Calculated properties

N12 gives Sc₃Hf₂ZrIr₆ (C2/m, monoclinic) (remark: doubtful: it includes the strain energy of another functional's geometry) an energy of mixing ΔE_mix (reference states: ScHfIr₂ and ScZrIr₂, both in space group Cmmm) of 0.270 meV atom⁻¹.